Calculated properties

Crystal & Space group & Theory & Result \\
\hline
HfGeO4 & I41md & PBE & volume of the conventional unit cell 273.1 Å³; number of formula units Z 4 \\
LiScHf$_2$O$_6$ & Pmm2, orthorhombic & PBEsol & volume of the conventional unit cell 135.3 Å³; number of atoms in the cell 10 \\
NbTaGe$_2$ & P4/mmm, tetragonal & PET-MAD-S 1.6 (machine-learned potential) & volume of the conventional unit cell 71.25 Å³; number of formula units Z 1 \\
Na2ErSbS4 & P2/m & r²SCAN & volume of the conventional unit cell 179.8 Å³; number of atoms in the cell 8; volume per atom 22.48 Å³ \\